First-principles data

K2TlGaSe6 (Cm) was studied in OFR2, where its unit cell volume equals 561.6 Å³, its number of atoms in the cell equals 20 and its volume per atom equals 28.08 Å³.

CsDyCdSe3 (Cmcm) was studied in DFT-PBEsol, where its unit cell volume equals 732.2 Å³ and its number of formula units Z equals 4.

Within DFT-PBE, AgMg2 (Pnma, orthorhombic) is found to have a unit cell volume of 239.3 Å³, a number of formula units Z of 4 and a volume per atom of 19.94 Å³.

YCaSe2 (Fd-3m, cubic) was studied in PET-OMat-S (machine-learned potential), where its unit cell volume (64 atoms) equals 1599 Å³.

VBiC2 (P6_3mc, hexagonal) was studied in PBE+D3(BJ), where its unit cell volume equals 132.5 Å³, its number of atoms in the cell equals 8 and its volume per atom equals 16.56 Å³.

Within r2SCAN+D3(BJ), ZnSe (P63/mmc) is found to have a unit cell volume (4 atoms) of 74.41 Å³.

Within PET-MAD-S 1.6 (machine-learned potential), Au2TaNb2 (Fmmm, orthorhombic) is found to have a unit cell volume of 354.0 Å³ and a number of atoms in the cell of 20.

Pt2Co5Ni3 (P3m1) was studied in DFT-PBEsol, where its unit cell volume (Z = 1) equals 116.3 Å³ and its volume per atom equals 11.63 Å³.

Pt6ReCr (P4/mmm, tetragonal) was studied in PET-OMat-S (machine-learned potential), where its unit cell volume equals 122.4 Å³ and its number of formula units Z equals 1.

Pd2Mg4Ac (P4_2/mnm, tetragonal) was studied in DFT-r2SCAN, where its unit cell volume equals 308.6 Å³, its number of atoms in the cell equals 14 and its volume per atom equals 22.04 Å³.

Within DFT-PBE, CaNH (Cmcm) is found to have a unit cell volume (Z = 4) of 158.9 Å³.

Within MACE-MPA-0 (machine-learned potential), Zr5Se8 (R-3m, rhombohedral) is found to have a unit cell volume (hexagonal axes, 39 atoms) of 938.3 Å³.

Ga5AlNP5 (Cm) was studied in GFN1-xTB (tight binding), where its unit cell volume (Z = 2) equals 498.4 Å³.

Within DFT-PBEsol, GaIn2P3 (I-4m2, tetragonal) is found to have a unit cell volume (Z = 2) of 282.5 Å³ and a volume per atom of 23.54 Å³.

Within DFT (LDA), SnGe3Se4 (Pm) is found to have a unit cell volume of 182.8 Å³ and a number of formula units Z of 1.

FeAg2GeS4 (I-4, tetragonal) was studied in DFT-r2SCAN, where its unit cell volume (Z = 2) equals 342.6 Å³.